DFT results

formula, space group, method, result
V2Tl2HBr5, "C2/m, monoclinic", r²SCAN+U+rVV10, unit cell volume 1058 Å³; number of atoms in the cell 40
Ga4Ag3CuPt8, "Immm, orthorhombic", r2SCAN meta-GGA, conventional cell volume 480.6 Å³; number of atoms in the cell 32